Formula	Space group	Case	Theory	Remark	Result
GdAgSi	P-62m	Gd vacancy migration, path: the easiest	r2SCAN on a learned potential's paths	-	E_mig 2.03 eV
ordered crystalline IGZO	-	K hopping between interstitial positions, +1 charge state	r2SCAN	r2SCAN's barrier changed by -0.36 eV from the smaller supercell to the larger, so it may not be converged in the cell's size; In r2SCAN a form with the displaced host atom further from the guest, or the host further rearranged, lies up to 0.2 eV below the lowest compact form; this method missed its lab check	E_mig for diffusion along [0 1 0] 1.03 eV
Mn₅Ga₃	Cmmm	Mn vacancy migration, path: the easiest	r2SCAN on a learned potential's paths	-	E_mig 0.99 eV
silicon	-	S hopping between interstitial positions, neutral	RPA+ on HSE06's orbitals	-	migration barrier in all three dimensions 1.57 eV
aluminum nitride	-	N vacancy migration, +3 charge state	RPA+ on HSE06's orbitals	not checked against measurements	migration barrier for the second-shortest hop (3.11 Å) 3.05 eV
KLiTe	P4/nmm	Li migration by the vacancy mechanism, charge: 1, path: the easiest	HSE06 on a learned potential's paths	-	E_mig 0.62 eV
hexagonal lanthana	-	diffusion of La-site Be via La vacancies, -4 charge state	HSE06	The guest and the vacancy have formal charges of one sign, so they may repel, and be kept together only by the definition	(0 0 1) in-plane migration barrier 0.81 eV; maximum saddle-point energy of jumps in which the solute moves 0.81 eV
fluorite-type calcium fluoride	-	P hopping between interstitial positions, -1 charge state	HSE06	-	(1 1 1) in-plane migration barrier 0.14 eV
ordered zinc blende In₀.₅Ga₀.₅As	-	Mo hopping between interstitial positions, +2 charge state, unpaired electrons: 2	HSE06	The search reached its limit of time before it had tried every likely hop, so a lower path is likelier than usual; If the spin changes on the way, to 4 unpaired electrons, the barrier in r2SCAN could be as low as 0.62 eV; If the spin changes on the way, to 4 unpaired electrons, the barrier in HSE06 could be as low as 0.62 eV	(0 0 1) in-plane migration barrier 0.91 eV
zinc blende boron nitride	-	Ar hopping between interstitial positions, neutral	HSE06	this method missed its lab check	migration barrier in all three dimensions 1.26 eV